We ran r²SCAN+U on Ni$_9$O$_{14}$ (space group P$\bar{1}$) and found that its formation energy of a surface O vacancy is 0.19 eV.